First-principles data

Calculations on Sr4Ir4TlCdSi2 (I4mm, #107) with r²SCAN+SOC yield a volume of the unit cell (24 atoms) of 584.2 Å³.

With PBEsol, we obtain for Pt3In (Cmmm, #65) a volume of the conventional unit cell of 128.3 Å³ and a number of atoms in the cell of 8.

Calculations on BC3N (R-3m, #166) with r2SCAN yield a unit cell volume (hexagonal axes) of 275.1 Å³, a number of formula units Z of 6 and a volume per atom of 9.170 Å³.

With MACE-MPA-0+D3(BJ) (machine-learned potential), we obtain for MgPSe3 (R-3, #148) a conventional cell volume (hexagonal axes) of 717.1 Å³, a number of formula units Z of 6 and a volume per atom of 23.90 Å³.

Calculations on Al6Se5S (Cm, #8) with r²SCAN+D3(BJ) yield a unit-cell volume (Z = 2) of 584.2 Å³.

With PBEsol, we obtain for hcp Na a unit-cell volume (2 atoms) of 72.79 Å³ and a volume per atom of 36.40 Å³.

With r2SCAN, we obtain for MgZnSe2 (Pm, #6) a unit cell volume of 391.2 Å³ and a number of formula units Z of 4.

With HSE06, we obtain for KLaI4 (P4/mmm, #123) a unit-cell volume of 262.0 Å³ and a number of atoms in the cell of 6.

Calculations on NaBiSn2O6 (P4/mmm, #123) with r²SCAN+rVV10 yield a conventional cell volume of 129.7 Å³ and a number of formula units Z of 1.

Calculations on BaPbSr2Hf2S8 (Amm2, #38) with r2SCAN yield a unit cell volume (28 atoms) of 736.6 Å³ and a volume per atom of 26.31 Å³.

With PET-OMat-S (machine-learned potential), we obtain for InCl (Fm-3m, #225) a volume of the unit cell of 270.3 Å³ and a number of formula units Z of 4.

With PBEsol, we obtain for Pd3Cd (Pm-3m, #221) a unit cell volume of 61.97 Å³ and a number of formula units Z of 1.

With r2SCAN, we obtain for Ru3Ir7 (C2/m, #12) a unit cell volume (20 atoms) of 279.6 Å³ and a volume per atom of 13.98 Å³.

With r2SCAN, we obtain for SrAg2Sn2 (Pmmn, #59) a unit cell volume of 255.1 Å³ and a number of formula units Z of 2.

With LDA, we obtain for NaBaVF6 (P312, #149) a volume of the unit cell (Z = 1) of 136.0 Å³.

With r2SCAN, we obtain for LiSr2PdH5 (Pmmm, #47) a conventional cell volume of 112.5 Å³ and a number of formula units Z of 1.

With r2SCAN, we obtain for AlB2-type TaB2 (P6/mmm, #191) a unit cell volume (Z = 1) of 27.34 Å³.

With r2SCAN, we obtain for TiO2 (P-31m) a unit cell volume of 370.4 Å³ and a number of formula units Z of 12.

Calculations on SrCaSi2P4 (I-4, #82) with r2SCAN yield a cell volume of 357.4 Å³ and a number of formula units Z of 2.

With GFN1-xTB (tight binding), we obtain for GeSi3 (Cmcm) a unit-cell volume of 361.2 Å³ and a number of formula units Z of 4.

Calculations on Cs2AgNbS4 (Fddd, #70) with PBEsol yield a cell volume V of 2007 Å³, a number of formula units Z of 8 and a volume per atom of 31.35 Å³.

Calculations on Ca2YAu6 (C2/m, #12) with r2SCAN yield a volume of the conventional unit cell (18 atoms) of 382.0 Å³.

Calculations on K2TeCl4I2 (I4/m, #87) with PET-OMat-S (machine-learned potential) yield a unit-cell volume of 680.7 Å³, a number of formula units Z of 2 and a volume per atom of 37.81 Å³.

Calculations on Na2Sn2O5 (Cmcm, #63) with r2SCAN yield a unit cell volume (Z = 4) of 445.0 Å³.

Calculations on YGaAl2O6 (R3, #146) with PBE yield a cell volume (hexagonal axes, 30 atoms) of 310.2 Å³.

With PET-OMat-S (machine-learned potential), we obtain for BaPd2Zn5 (Immm, #71) a unit cell volume of 327.1 Å³ and a number of formula units Z of 2.

Calculations on W2C (P-31m, #162) with PET-OMAD-S (machine-learned potential) yield a unit cell volume (9 atoms) of 111.2 Å³ and a volume per atom of 12.35 Å³.

Calculations on CaSeO3 (Pnma, #62) with r2SCAN yield a unit cell volume of 288.2 Å³ and a number of formula units Z of 4.

Calculations on Ti3RhPd2Si3 (Amm2, #38) with r2SCAN yield a unit-cell volume of 262.8 Å³ and a number of atoms in the cell of 18.

Calculations on Sr4Ag3AuP2Sb2 (Imm2, #44) with PBEsol yield a unit cell volume (24 atoms) of 601.4 Å³.

Calculations on Ta2BSe2 (P-3m1, #164) with optB86b-vdW yield a conventional cell volume of 89.60 Å³ and a number of atoms in the cell of 5.

Calculations on VMo2 (P-3m1, #164) with SevenNet-0 (machine-learned potential) yield a unit cell volume (3 atoms) of 45.31 Å³ and a volume per atom of 15.10 Å³.